Calculated properties

r2SCAN+U gives Ca8Co3O28Si8Zn (P-4) an energy above hull of 13 meV/atom and a density of 3.35 g/cm³.
r2SCAN+rVV10 predicts that C10H12CuN8S2 (P21/c) has an energy above hull of 225 meV/atom, a cohesive energy of 4.65 eV/atom and a density of 1.77 g/cm³.
r2SCAN+rVV10 gives Au2HgTe2 (C2/m) an energy above hull of 69 meV/atom, a cohesive energy of 2.70 eV/atom, a density of 9.76 g/cm³ and a formation energy with spin-orbit coupling of -0.009 eV/atom.
DFT (r2SCAN) gives LaMo4O16Rb5 (P2/m) an energy above hull of 0.0 meV/atom, a cohesive energy of 5.35 eV/atom and a density of 4.21 g/cm³.
DFT (r2SCAN) predicts that CaGa3GdO7 (Cmm2) has an energy above hull of 44 meV/atom, a cohesive energy of 5.51 eV/atom and a density of 5.36 g/cm³.
r2SCAN+rVV10 gives FIRa (P4/nmm) an energy above hull of 0.0 meV/atom, a cohesive energy of 4.51 eV/atom, a density of 6.75 g/cm³ and a formation energy with spin-orbit coupling of -3.162 eV/atom.
r2SCAN+rVV10 gives Br6Rb2Ru (Fm-3m) an energy above hull of 0.0 meV/atom, a cohesive energy of 3.08 eV/atom and a density of 4.53 g/cm³.
DFT (r2SCAN) gives CdF8K6 (Fm-3m) an energy above hull of 3 meV/atom, a cohesive energy of 3.73 eV/atom and a density of 2.82 g/cm³.
r2SCAN+rVV10 predicts that C20H17N3 (P21) has an energy above hull of 197 meV/atom, a cohesive energy of 5.18 eV/atom and a density of 1.41 g/cm³.
r2SCAN+rVV10 predicts that AgCeSeTe (R-3m) has an energy above hull of 46 meV/atom, a cohesive energy of 4.46 eV/atom, a density of 6.59 g/cm³ and a formation energy with spin-orbit coupling of -1.263 eV/atom.
DFT (r2SCAN) predicts that IrNpO6Rb (Imma) has an energy above hull of 58 meV/atom, a cohesive energy of 5.27 eV/atom, a density of 6.92 g/cm³ and a formation energy with spin-orbit coupling of -2.070 eV/atom.
DFT (r2SCAN) predicts that Tl2CaO4 (Cmcm) has an energy above hull of 0.0 meV/atom, a cohesive energy of 4.01 eV/atom, a density of 8.78 g/cm³ and a formation energy with spin-orbit coupling of -1.467 eV/atom.
DFT (r2SCAN) gives SeZn (R3m) an energy above hull of 0.0 meV/atom, a cohesive energy of 2.85 eV/atom and a density of 5.27 g/cm³. When SeZn (zincblende, F-43m) is measured, the cohesive energy is 2.7 eV per atom and the density is 5.27 g/cm³.
r2SCAN+rVV10 predicts that C3H6N4O3 (C2/c) has an energy above hull of 5 meV/atom, a cohesive energy of 4.70 eV/atom and a density of 1.87 g/cm³.
r2SCAN+U predicts that AlMoO4Zn (Cmcm) has an energy above hull of 88 meV/atom and a density of 5.31 g/cm³.
r2SCAN+rVV10 gives SrI2·6H2O (P321) an energy above hull of 0.0 meV/atom, a cohesive energy of 3.60 eV/atom, a density of 2.83 g/cm³ and a formation energy with spin-orbit coupling of -1.222 eV/atom. In the lab, SrI2·6H2O (P321) shows a density of 2.67 g/cm³ (hexagonal, single crystal) and a formation enthalpy of -571.2 kcal/mol for SrI2(H2O)6 (single crystal, 298 K).
DFT (r2SCAN) predicts that Mg3O4Rb2 (C2/c) has an energy above hull of 31 meV/atom, a cohesive energy of 4.31 eV/atom and a density of 3.64 g/cm³.
r2SCAN+rVV10 gives C15H12FN3O2 (P-1) an energy above hull of 256 meV/atom, a cohesive energy of 5.17 eV/atom and a density of 1.48 g/cm³.
DFT (r2SCAN) predicts that CuLaMg2S4 (Cmcm) has an energy above hull of 48 meV/atom, a cohesive energy of 4.53 eV/atom and a density of 4.08 g/cm³.
r2SCAN+rVV10 gives C18H15NO2 (P-1) an energy above hull of 191 meV/atom, a cohesive energy of 5.22 eV/atom and a density of 1.42 g/cm³.
DFT (r2SCAN) gives C2Li2O4 (P21/c) an energy above hull of 59 meV/atom, a cohesive energy of 5.43 eV/atom and a density of 2.20 g/cm³.
r2SCAN+U predicts that CsMoO8S2 (P-3) has an energy above hull of 0.0 meV/atom and a density of 3.66 g/cm³.
r2SCAN+U gives Mn3O16Sb2Ti3 (P1) an energy above hull of 111 meV/atom, a density of 4.78 g/cm³ and a formation energy with spin-orbit coupling of -2.268 eV/atom.
r2SCAN+rVV10 predicts that Rb3In2Sb3 (Cmcm) has an energy above hull of 23 meV/atom, a cohesive energy of 2.52 eV/atom, a density of 4.83 g/cm³ and a formation energy with spin-orbit coupling of -0.504 eV/atom.